Computed values

| compound | symmetry | system | functional | remark | surface energy per unit area [J/m^2] |
|---|---|---|---|---|---|
| Mg2ZrSn intermetallic | P4/nmm, tetragonal | (102) slab | r2SCAN | - | 0.87 |
| copper iridium oxide (Cu2IrO5) | C2/c, monoclinic | (10-1) slab | r2SCAN | - | 0.86 |
| BaSr2Pd2 intermetallic | Cmc21, orthorhombic | (100) slab, 4.5 Å thick film | vdW-DF3-opt2 | doubtful: it includes the strain energy of another functional's geometry | 0.59 |
| magnesium zinc selenide (MgZn4Se5) | I-4, tetragonal | (100) slab, 18.0 Å thick film | r2SCAN+D4+SOC | doubtful: it includes the strain energy of another functional's geometry | 0.89 |
| β-HgS | F-43m | (100) surface | r2SCAN+rVV10 | - | 0.31 |
| Sr6Zn2N | P21/c | (010) surface, ending in Sr over Sr | r2SCAN | - | 0.60 |
| Y3Pd2Ag3 intermetallic | Cmcm, orthorhombic | (130) slab | r2SCAN+rVV10 | - | 1.36 |
| PaNi2OsBe2 intermetallic | Cmmm, orthorhombic | (221) slab, spin-paired calculation | r2SCAN | - | 2.27 |
| Ti2VMn intermetallic | Fm-3m, cubic | (311) slab | r2SCAN | - | 2.02 |
| magnesium iron chromium oxide (MgFeCrO4) | Imma, orthorhombic | (001) slab | r2SCAN+U | may be polar | 1.64 |
| La9Ru4In5 intermetallic | I4/mmm, tetragonal | (001) slab, top layer 4 La, then LaRu4In5 | r2SCAN | - | 0.86 |
| Ir5Rh4 intermetallic | Immm, orthorhombic | (010) slab, 8.1 Å thick film | r2SCAN+SOC | doubtful: it includes the strain energy of another functional's geometry | 3.03 |
| Nb4VIr5 | P4/mmm | (110) surface, 6.0 Å film | SevenNet-0 (machine-learned potential) | - | 1.97 |
| columbite CaNb2O6 | - | (110) slab | r2SCAN | - | 1.01 |
| needle-like SrHfSe3 | - | (101) slab | r2SCAN+rVV10 | - | 0.47 |
| YZn2Ga2 | P4/nmm | (100) surface, 8.1 Å film | r2SCAN | - | 1.25 |